* Ti5AlSb2 in I4/mcm: r2SCAN meta-GGA total magnetic moment 0.00 μB/formula unit
* H2FeO2 in P-3m1: HSE06 hybrid DFT (remark: other calculations of this phase find no net moment) total magnetic moment 4.0 μB/formula unit
* LiCrSe2 in R3m: mTASK (remark: another spin order may be lower) total magnetic moment 3.0 μB/formula unit
* L12 TiAl3 in Pm-3m: DFT (PBEsol) total magnetic moment 0.00 μB/formula unit